crystal	space group	method	convex hull distance ΔE_hull [meV per atom]	cohesive energy (E_coh) [eV per atom]	total density of states (TDOS) at EF [per eV per atom]	unenhanced Sommerfeld coefficient γ [mJ/(mol K²)]	ρ [g/cm³]	energy of formation including the spin-orbit interaction [eV per atom]
orthorhombic Pt2Mg8Si	Immm	r2SCAN	65	3.14	0.35	9.0	5.02	-0.430